DFT results

Task: estimate the r2SCAN+rVV10 result for tetragonal K$_3$P$_7$ (P4$_1$, No. 76).
Answer: closest P–P contact distance 2.13 Å and nearest-neighbour K–P distance 3.26 Å

Q: What does r2SCAN+rVV10 give for monoclinic Cu$_2$HgGeTe$_3$S (Cm, No. 8)?
A: The mass per unit volume is 6.54 g/cm³, the formation energy ΔE$_{cp}$ relative to the most competing phases is 36 meV/atom and the cohesive energy is 3.12 eV/atom.

Q: What does DFT-r2SCAN give for trigonal MgZn$_2$F$_6$ (P$\bar{3}$1m, No. 162) (absolute temperature 600 K)?
A: The frequency below which phonons contribute 50% of κ$_L$ is 74 cm^-1 and the frequency below which phonons contribute 90% of κ$_L$ is 271 cm^-1.

Q: What does DFT-r2SCAN give for rhombohedral Sc$_5$Hf$_3$N$_8$ (R$\bar{3}$m, No. 166)?
A: The reflectance trough wavelength is 530 nm and the R at the reflectance dip is 1 %.

Task: estimate the vdW-DF result for orthorhombic Pt$_6$Zn$_3$Al$_2$Ga (Cmmm, No. 65).
Answer: density of states within about 0.4 eV of the Fermi energy 0.265 states/eV per atom

Q: What does r2SCAN with HSE06 band edges give for I on Se's site in RuAsSe (P21) (site 2a at 0.35 0.88 0.88) (remark: further charges may be stable)?
A: The trap level E$_t$ − E$_v$ (+/0) is 1.64 eV and the donor ionization energy (+/0) is 0.05 eV.

Q: What does r2SCAN+rVV10 give for orthorhombic Ba$_2$Bi$_3$ (Immm, No. 71) (remark: metallic, and in good metals electrons carry most of the heat)?
A: The Wiedemann-Franz electronic thermal conductivity κ$_{el}$ at 300 K in PBEsol with spin-orbit coupling is 8.9 W m-1 K-1, the bulk-to-shear modulus ratio is 2.02, the speed of longitudinal sound waves is 2.81 km s⁻¹, the transverse speed of sound is 1.53 km s⁻¹, the Debye velocity is 1.71 km s⁻¹, the Debye temperature θ$_D$ is 151 K and the κ$_L$,min is 0.29 W m-1 K-1.

Task: estimate the r2SCAN with HSE06 band edges result for substitutional chlorine on the oxygen site in monoclinic Al$_4$SiO$_8$ (C2/m, No. 12) (crystallographic site 4i, (x, y, z) = (0.36, 0, 0.54)).
Answer: number of unpaired electrons in the +1 charge state 0.00, number of unpaired electrons in the 0 charge state 1 and number of unpaired electrons in the -1 charge state 0.00

Q: What does DFT-r2SCAN give for α-BaZrF$_6$?
A: The shear modulus G is 18.1 GPa, the E-modulus is 48.6 GPa, the negative ratio of transverse to axial strain is 0.35, the mass per unit volume is 5.01 g/cm³, the bulk modulus B is 51.8 GPa and the Ranganathan–Ostoja-Starzewski anisotropy index is 1.5.

Task: estimate the DFT-r2SCAN result for orthorhombic Mg$_6$Ag$_5$Au (Cmmm, No. 65).
Answer: ⟨V$_{Bader}$⟩(Mg) 6.2 Å^3, ⟨V$_{Bader}$⟩(Ag) 28.9 Å^3 and ⟨V$_{Bader}$⟩(Au) 33.5 Å^3

Q: What does DFT-r2SCAN give for RhO2 (Pa-3)?
A: The calculated energy gap is 0.00 eV.

Q: What does r2SCAN+rVV10 give for tetragonal LaAuTe (P4/nmm, No. 129)?
A: The elastic tensor component C$_{11}$ is 83.4 GPa, the elastic tensor component C$_{12}$ is 55.7 GPa, the elastic tensor component C$_{13}$ is 52.1 GPa, the elastic tensor component C$_{33}$ is 91.2 GPa, the elastic tensor component C$_{44}$ is 1.9 GPa and the elastic tensor component C$_{66}$ is 41.9 GPa.

Q: What does DFT-r2SCAN give for a (10$\bar{1}$0)-oriented surface of hexagonal EuAg$_5$ (P6/mmm, No. 191) (top layer Ag, then 2 Ag and, on the other side, top layer EuAg, then Ag)?
A: The surface energy γ̄ (mean of top and bottom surfaces) is 0.84 J/m2 and the directionally averaged mean tensile surface stress f is 0.8 N/m.

Task: estimate the DFT-HSE06 result for Y2SnTe4 (Cm) (at 2 GPa).
Answer: calculated lowest direct band-gap energy E$_{dir}$ 1.026 eV and harmonic mean of the directional hole effective masses 0.607 m_e

Q: What does r2SCAN+U give for monoclinic SrBiCdFeO$_6$ (Pc, No. 7)?
A: The total magnetic moment per atom is 0.00 Bohr magnetons per atom.

Task: estimate the r2SCAN+rVV10 result for triclinic C$_{44}$H$_{24}$N$_4$ (P$\bar{1}$, No. 2).
Answer: electron effective mass m$_e$* at 17° from a 1.7 m_e and effective mass of electrons at an angle of 15° to [110] 2.4 m_e

Task: estimate the DFT-r2SCAN result for VRhIr2 (Cmcm).
Answer: real part of the dielectric constant at a wavelength of 633 nm 12 and Im(ε) at 633 nm 58

Q: What does MS1 give for IrSn2 (Fm-3m) (+1.5% biaxial strain in the (110) plane)?
A: The density of states within about 0.2 eV of the Fermi energy is 0.416 states/eV per atom, the average Fermi velocity is 7.588 10⁵ m/s, the strain-induced change in total energy is 4.654 meV/atom and the mean biaxial stress (tension positive) is 2.621 GPa.

Q: What does rev-vdW-DF2 give for tetragonal CsNaLiTaS$_4$ (I$\bar{4}$, No. 82) (under an applied pressure of 1 GPa)?
A: The calculated lowest direct band-gap energy E$_{dir}$ is 2.549 eV.

Task: estimate the DFT-r2SCAN result for orthorhombic U$_3$Co$_2$Si$_7$ (Cmmm, No. 65).
Answer: worst-axis ρ$_{0λ}$ 66.0 ×10⁻¹⁶ Ω m²

When Cu0.6Au0.4 (alloy) is measured, the mean surface energy is 0.93 J/m² (1123 K).
Q: What does DFT-r2SCAN give for a (110)-oriented surface of tetragonal Cu$_3$Au$_2$ (P4/m, No. 83)?
A: The surface formation energy is 1.39 J/m2.

Q: What does DFT-r2SCAN give for tetragonal Zr$_2$CuIn (P4/mmm, No. 123)?
A: The shear modulus G is 42.5 GPa, the E-modulus is 113 GPa, the negative ratio of transverse to axial strain is 0.33, the mass per unit volume is 7.69 g/cm³, the bulk modulus B is 110 GPa and the Ranganathan–Ostoja-Starzewski anisotropy index is 0.42.

Q: What does DFT-r2SCAN give for orthorhombic Zr$_2$Ag$_2$In (Cmmm, No. 65)?
A: The bulk modulus B$_0$ is 106 GPa.

Q: What does DFT-r2SCAN give for monoclinic La$_6$Pt$_5$ (C2/m, No. 12)?
A: The R at λ = 450 nm is 22 %, the R at λ = 550 nm is 62 %, the R at λ = 633 nm is 67 % and the R at λ = 650 nm is 67 %.